Q: What does HSE06 hybrid DFT give for a (010) slab of YPtAg (roughly 14 angstroms thick, using the ordered phase's crystallographic axes)?
A: The calculated electronic band gap is 0.00 eV.

Task: estimate the r2SCAN meta-GGA result for YSc4Se5 (space group Immm).
Answer: bulk elastic modulus 87 GPa

Task: estimate the r2SCAN meta-GGA result for HfCo2Zn (space group P4/mmm).
Answer: maximum spin moment within an atomic sphere 1.28 μ_B

Q: What does HSE06 + SOC give for Ba2Bi2S5 (space group C2/m)?
A: The Seebeck coefficient α (undoped, direction of maximum σ, T = 900 K) is 84 μV K⁻¹, the 600 K undoped thermopower along the axis of second-highest σ is 338 μV K⁻¹, the 900 K undoped thermopower along the axis of second-highest σ is 335 μV K⁻¹, the zero-doping Seebeck coefficient at 600 K in the third most conductive principal direction is -903 μV K⁻¹ and the zero-doping Seebeck coefficient at 900 K in the third most conductive principal direction is -616 μV K⁻¹.

Task: estimate the r2SCAN meta-GGA result for Na3Ba7Pt2 (space group Cmmm).
Answer: lightness (L*) 77, colour parameter a* 4, colour coordinate b* 28 and chroma in the CIE L*a*b* colour space 29

Q: What does r2SCAN meta-GGA give for MgTiAu6 (space group C2/m)?
A: The principal component of the electric field gradient at the magnesium site is 0.38 ×10²¹ V/m², the EFG asymmetry (Mg) is 0.30, the absolute value of the nuclear quadrupole coupling constant of magnesium is 1.82 MHz, the frequency of the uppermost Mg NQR line is 0.537 MHz, the principal component of the electric field gradient at the titanium site is 1.76 ×10²¹ V/m² and the EFG asymmetry (Ti) is 0.63.

Q: What does MACE-MPA-0+D3(BJ) (machine-learned potential) give for La2Zr2O5Te2 (space group I4/mmm) (P = 12 GPa)?
A: The cell volume per atom is 18.4 Å³ per atom.

Task: estimate the HSE06 hybrid DFT result for TlFe3(CO3)4 (space group C2).
Answer: calculated smallest direct band-gap energy Eg,dir 0.89 eV and calculated SOC-corrected band gap 0.89 eV

Q: What does DFT-LDA give for W2MoSe6 (space group P-6m2) (P = 1.5 GPa)?
A: The calculated smallest direct gap is 1.309 eV.

Task: estimate the r2SCAN+rVV10 result for Rb4OBrCl (space group Cmcm).
Answer: principal component of the electric field gradient at the oxygen site 1.37 ×10²¹ V/m², EFG asymmetry (O) 0.01, absolute value of the nuclear quadrupole coupling constant of oxygen 0.848 MHz, frequency of the uppermost O NQR line 0.254 MHz, principal component of the electric field gradient at the bromine site -3.00 ×10²¹ V/m² and EFG asymmetry (Br) 0.16

Task: estimate the DFT (PBEsol) result for ordered Ta0.5Nb0.5N (space group Pmm2) (remark: doubtful).
Answer: hole eff. mass (directional harmonic avg.) 0.174 m₀

Task: estimate the r2SCAN meta-GGA result for HfZrON2 (space group I4mm).
Answer: calculated electronic band gap 2.17 eV

Task: estimate the PET-OMAD-S (machine-learned potential) result for TiPt2Al (space group Fm-3m).
Answer: formation enthalpy -0.92 eV atom⁻¹

Q: What does r2SCAN meta-GGA give for a lutetium dopant on a scandium site (next to 4 As and 2 S) in Sc4As3S (space group Cmmm) (1 in every 16 substituted)?
A: The substitutional energy is -0.11 eV.

Q: What does r2SCAN meta-GGA give for Y5RuAu2 (space group Pbam)?
A: The ρλ product along the least favorable axis is 40.4 ×10⁻¹⁶ Ω m².

Task: estimate the r2SCAN meta-GGA result for Ba2SrPbS4 (space group P2/m).
Answer: lowest ω_opt(Γ) (< 0 if imaginary) 29.23 1/cm, average ε∞ 5.427 and orientationally averaged refractive index in the long-wavelength limit 2.330

Task: estimate the RPBE result for a PtSe4(100) slab (space group P2_1/c).
Answer: DFT-RPBE adsorption energy E_ads of O 2.02 eV, CO adsorption energy (RPBE) -0.02 eV and O adsorption energy minus CO adsorption energy (RPBE) 2.03 eV

Task: estimate the r2SCAN with HSE06 band edges result for a phosphorus vacancy defect in HgP2 (space group Pna2_1) (crystallographic site 4a located at 0.01, 0.73, 0.15) (remark: further charges may be stable).
Answer: N_unpaired (q = +1) 0.00, N_unpaired (q = 0) 1 and N_unpaired (q = -1) 0.00

Q: What does r2SCAN meta-GGA give for Y9In3C2 (space group P-3m1)?
A: The ε″ (interband, 3 eV) is 13 and the ε″ (interband, 5 eV) is 8.8.

Q: What does r2SCAN + SOC give for holes in the valence band of ordered CdTe0.75Se0.25 (space group P-43m) (remark: The undoped crystal's own electrons and holes change the coefficient by 10 μV/K or more up to 10¹⁸ per cm³ at 900 K, and the second set's often at heavier doping and lower temperature too. Those values hang on the gap, and on giving electrons and holes the same relaxation time. r2SCAN usually makes a gap too narrow. HSE06 gives these bands a gap of 1.17 eV)?
A: The absolute Seebeck coefficient S(T = 900 K) at doping level N = 1e+18 cm⁻³ is 550 μV K⁻¹, the absolute Seebeck coefficient S(T = 900 K) at doping level N = 1e+19 cm⁻³ is 438 μV K⁻¹, the absolute Seebeck coefficient S(T = 900 K) at doping level N = 1e+20 cm⁻³ is 248 μV K⁻¹ and the absolute Seebeck coefficient S(T = 900 K) at doping level N = 1e+21 cm⁻³ is 102 μV K⁻¹.

Task: estimate the r2SCAN meta-GGA result for Sr2Au6Al3 (space group R-3c).
Answer: reflectance at a wavelength of 450 nm 52 %, reflectance at a wavelength of 550 nm 60 %, reflectance at a wavelength of 633 nm 62 % and reflectance at a wavelength of 650 nm 63 %

Task: estimate the r2SCAN meta-GGA result for Yb6IrO12 (space group R-3).
Answer: on-site magnetic moment m_Yb 0.93 μ_B and on-site magnetic moment m_Ir 1.17 μ_B

Task: estimate the r2SCAN meta-GGA result for reidite-type hafnium(IV) silicate.
Answer: 1D u_rms(Hf) at 0 K 0.026 angstrom, 1D u_rms(Si) at 0 K 0.038 angstrom and 1D u_rms(O) at 0 K 0.049 angstrom

Q: What does HSE06 hybrid DFT give for SbGa3NAs3 (space group Pm)?
A: The θD from elastic constants is 281.3 K.